First-principles data

r²SCAN+rVV10 run on orthorhombic NiB(010)/cubic In2O3(110) finished: shortest film–substrate distance = 2.03 Å, interface dipole = 0.55 eV
r2SCAN run on InNbS2 (P-6m2) finished: E_f = -1.01 eV/atom
PBEsol run on Ni-Cu compound Ni4Cu3 (I4/mmm, tetragonal), under biaxial strain of -1.5% in the (001) plane finished: magnetic moment = 0.25 μB per atom
r2SCAN run on Ca-Sn compound Ca3Sn (P6_3/m, hexagonal) finished: Vzz(Ca) = -0.84 ×10²¹ V/m², asymmetry parameter of the electric field gradient at Ca = 0.01, absolute value of eQV_zz/h at the calcium nucleus = 0.827 MHz, highest pure quadrupole resonance frequency of calcium = 0.177 MHz, Vzz(Sn) = -1.95 ×10²¹ V/m², asymmetry parameter of the electric field gradient at Sn = 0.00